DFT results

According to HISS, hexagonal TaN in P6̄2m, No. 189 has a unit cell volume of 66.90 Å³, a number of atoms in the cell of 6 and a volume per atom of 11.15 Å³.
According to PET-OMat-S (machine-learned potential), hexagonal TiSiC₂ in P6₃mc, No. 186 has a unit cell volume (Z = 2) of 95.22 Å³.
According to r2SCAN+D3(BJ), AuLi2S2 in I4/mmm has a volume of the conventional unit cell of 179.6 Å³, a number of atoms in the cell of 10 and a volume per atom of 17.96 Å³.
According to PET-MAD-S 1.6 (machine-learned potential), tetragonal CaTiPt₂Al in I4̄m2, No. 119 has a unit cell volume of 193.6 Å³ and a number of formula units Z of 2.